Calculated properties

monoclinic Ni₇Ge₈ (P2/m, #10) by r2SCAN => absorption cross section per unit volume of a small sphere in water from 400 to 700 nm 16 μm²/μm³, absorption cross section per unit volume of a small sphere in water from 700 to 1350 nm 4.7 μm²/μm³
tetragonal Fe₄CoRh₃ (P4/mmm, #123) by r2SCAN => absorption cross section per unit volume of a small sphere in water from 400 to 700 nm 9.7 μm²/μm³, absorption cross section per unit volume of a small sphere in water from 700 to 1350 nm 5.4 μm²/μm³
GaNb2Te4 (C2/m) by r2SCAN+rVV10 => absorption cross section per unit volume of a small sphere in water from 400 to 700 nm 9.1 μm²/μm³, absorption cross section per unit volume of a small sphere in water from 700 to 1350 nm 5.7 μm²/μm³
tetragonal Sr₅Ge₂Si (I4/mcm, #140) by r2SCAN => absorption cross section per unit volume of a small sphere in water from 400 to 700 nm 14 μm²/μm³, absorption cross section per unit volume of a small sphere in water from 700 to 1350 nm 3.7 μm²/μm³
cubic Rh₃InC (Pm3̄m, #221) by r2SCAN => absorption cross section per unit volume of a small sphere in water from 400 to 700 nm 14 μm²/μm³, absorption cross section per unit volume of a small sphere in water from 700 to 1350 nm 3.7 μm²/μm³
trigonal Ni₂AuSe₃ (P3̄m1, #164) by r2SCAN => absorption cross section per unit volume of a small sphere in water from 400 to 700 nm 17 μm²/μm³, absorption cross section per unit volume of a small sphere in water from 700 to 1350 nm 3.8 μm²/μm³